Calculated properties

## VCrPt₆ (P4/mmm)
BEEF-vdW results
net moment: 3.98 μB/formula unit

## KNaNbSbO₆ (R3)
r2SCAN meta-GGA results
net moment: 0.00 μB/formula unit